First-principles data

Q: What does r2SCAN+D3(BJ) give for Na4CuO3 in Cc?
A: The total magnetization is 1.00 μB per formula unit.

Task: estimate the r2SCAN+rVV10 result for Na2AgSb in Cmcm, no. 63.
Answer: total magnetization 0.00 μB per formula unit

Task: estimate the GGA-PBEsol result for Cr2ZrTi2CP4 in Imm2 (remark: another spin order may be lower).
Answer: total magnetic moment per formula unit 2.84 μB

Q: What does r2SCAN+U give for brownmillerite Sr2Fe2O5 in Pbcm, no. 57?
A: The net magnetic moment is 0.00 μB/formula unit.

Task: estimate the DFT-LDA result for Hf3Co3Ge2Si in P-6, no. 174 (remark: doubtful).
Answer: total spin moment 0.00 μB per formula unit

Q: What does GGA-PBEsol give for PrCoGe3 in I4mm, no. 107 (remark: other calculations of this phase find no net moment)?
A: The total magnetic moment is 2.08 μB per formula unit.

Q: What does r²SCAN give for YScPt2 in Pmn2_1, no. 31?
A: The total magnetization per formula unit is 0.00 Bohr magnetons.

Task: estimate the r²SCAN result for PdB3 in P4/mmm, no. 123.
Answer: net moment per formula unit 0.00 μB

Q: What does r²SCAN give for BaMn2P2 in I4/mmm, no. 139?
A: The net moment per formula unit is 0.00 μB.

Task: estimate the r2SCAN+U result for Li5Cr2V5O12 in P1, no. 1.
Answer: magnetic moment 0.00 μB per formula unit

Q: What does DFT-LDA give for RhCo3 in Cmmm (remark: another spin order may be lower)?
A: The magnetic moment per formula unit is 5.47 μB.

Q: What does MS2 give for FeI2 in P-3m1, no. 164?
A: The total spin moment per formula unit is 0.00 μB.

Task: estimate the r²SCAN result for LiCuMgSe2 in P3m1, no. 156.
Answer: total spin moment 0.00 μB/formula unit

Q: What does r²SCAN give for Sc3PdN in Cmcm, no. 63?
A: The magnetic moment is 0.68 μB/formula unit.

Task: estimate the r2SCAN+rVV10 result for CdZnSe2 in P-4m2, no. 115.
Answer: net moment per formula unit 0.00 μB

Q: What does r2SCAN+rVV10 give for Mn5GeTe3 in P4/nmm?
A: The magnetic moment is 0.00 μB per formula unit.

Q: What does r²SCAN give for Pb2As2O7 in C2/m, no. 12?
A: The total spin moment is 0.00 μB per formula unit.

Q: What does r²SCAN give for TiW2Re in Pmma?
A: The total magnetic moment is 0.00 μB/formula unit.

Task: estimate the PBE+U result for rutile-type FeF2.
Answer: total magnetization 0.00 μB per formula unit

Q: What does r2SCAN+rVV10 give for Ba2La2Bi3 in P1 (remark: the magnetic order is undecided)?
A: The magnetic moment is 0.95 μB/formula unit.

Task: estimate the r²SCAN result for GdAuAl3 in I4mm, no. 107.
Answer: total magnetic moment 0.00 μB/formula unit

Task: estimate the r2SCAN+U result for Fe3B7O14 in Cc, no. 9.
Answer: magnetic moment 3.00 μB per formula unit

Task: estimate the GGA-PBEsol result for MnFe in R-3m, no. 166.
Answer: net magnetic moment 0.17 μB/formula unit

Q: What does GGA-PBEsol give for CsNdTe2 in R-3m, no. 166 (remark: not the ground state)?
A: The net magnetic moment is 3.0 μB per formula unit.